{"formula": "monoclinic Sr2CuGa", "sg": "P2_1/m", "xc": "r2SCAN meta-GGA", "E_f [eV per atom]": -0.26}
{"formula": "monoclinic PbSnAt4", "sg": "P2/m", "xc": "r2SCAN+rVV10", "E_f [eV per atom]": -0.47}